Simulation summary

According to HSE06, Sb on Ge's site in β-GeS2 (P21/c) (site 4e at 0.34 0.5 0.7) has a transition level above valence band (+1/0) of 1.79 eV, a transition level below conduction band (+1/0) of 1.68 eV, a transition level above valence band (0/-1) of 2.15 eV and a transition level below conduction band (0/-1) of 1.32 eV.
At the r2SCAN level, Y4AsP2Se (P2/m) shows an elastic constant (C44) of 74.2 GPa, an elastic constant (C55) of 74.5 GPa, an elastic constant (C66) of 60.9 GPa, an elastic constant (C15) of -20.4 GPa, an elastic constant (C25) of 19.5 GPa and an elastic constant (C35) of -0.6 GPa.